{"compound": "CuNi3O4", "space_group": "I4/mcm", "method": "r2SCAN+U", "unit cell volume (32 atoms) [Å³]": 295.7}
{"compound": "K4La3YTe8", "space_group": "No. 166", "method": "r2SCAN+rVV10", "unit cell volume (hexagonal axes, 48 atoms) [Å³]": 1802}
{"compound": "Zr2GaC", "space_group": "P63/mmc", "method": "r²SCAN", "unit cell volume [Å³]": 136.1, "number of formula units Z": 2}
{"compound": "Cs2K2OBr2", "space_group": "I4/mmm", "method": "MS-B86bl", "unit cell volume [Å³]": 562.3, "number of formula units Z": 2}